DFT results

C$_{7}$H$_{3}$NO$_{4}$Zn in Pna2$_{1}$
functional: r2SCAN+rVV10
VB1–VB2 splitting: 0.00 eV